DFT results

When CuBS2 (I-42d) is calculated with derived from AFQMC on cohesion (with the RPA's size correction), the correlation contribution to the cohesive energy is 1.93 eV per atom.